Within r2SCAN, NaFeUN3 (P21/m) is found to have a ΔE_hull of 110 meV per atom, a crystal binding energy relative to isolated atoms of 5.05 eV atom⁻¹, a crystal density of 5.97 g/cm3 and a ΔEf with SOC of -0.812 eV atom⁻¹.
Within r2SCAN+U, UB4O8 (C2/c) is found to have a ΔE_hull of 0.0 meV per atom and a crystal density of 6.11 g/cm3.
Within r2SCAN+rVV10, C14H11Br2N (P21) is found to have a ΔE_hull of 201 meV per atom, a crystal binding energy relative to isolated atoms of 5.06 eV atom⁻¹ and a crystal density of 1.98 g/cm3.
Sr2Ag(AsO4)2 (C2/m) was studied in r2SCAN, where its ΔE_hull equals 21 meV per atom, its crystal binding energy relative to isolated atoms equals 4.63 eV atom⁻¹ and its crystal density equals 4.49 g/cm3.
Ca2SnO2S2 (C2/m) was studied in r2SCAN, where its ΔE_hull equals 64 meV per atom, its crystal binding energy relative to isolated atoms equals 4.86 eV atom⁻¹, its crystal density equals 3.86 g/cm3 and its ΔEf with SOC equals -2.141 eV atom⁻¹.
Within r2SCAN, YCrNpO6 (P-31c) is found to have a ΔE_hull of 27 meV per atom, a crystal binding energy relative to isolated atoms of 6.35 eV atom⁻¹, a crystal density of 6.72 g/cm3 and a ΔEf with SOC of -3.159 eV atom⁻¹.
Within r2SCAN+rVV10, CsAgS (Cmcm) is found to have a ΔE_hull of 0.0 meV per atom, a crystal binding energy relative to isolated atoms of 3.15 eV atom⁻¹ and a crystal density of 4.71 g/cm3.
Within r2SCAN, BaSrAg2H6 (C2/c) is found to have a ΔE_hull of 62 meV per atom, a crystal binding energy relative to isolated atoms of 2.69 eV atom⁻¹ and a crystal density of 4.79 g/cm3.
CaZr2F10 (C2/c) was studied in r2SCAN, where its ΔE_hull equals 36 meV per atom, its crystal binding energy relative to isolated atoms equals 5.78 eV atom⁻¹ and its crystal density equals 3.67 g/cm3.
Within r2SCAN, MgCr3(SO4)6 (R3) is found to have a ΔE_hull of 7 meV per atom, a crystal binding energy relative to isolated atoms of 4.62 eV atom⁻¹ and a crystal density of 2.97 g/cm3.
Within r2SCAN+U, CaLa2VO6 (R-3) is found to have a ΔE_hull of 47 meV per atom and a crystal density of 5.81 g/cm3.
CsAuF6 (R-3) was studied in r2SCAN, where its ΔE_hull equals 0.0 meV per atom, its crystal binding energy relative to isolated atoms equals 2.89 eV atom⁻¹, its crystal density equals 5.18 g/cm3 and its ΔEf with SOC equals -1.754 eV atom⁻¹.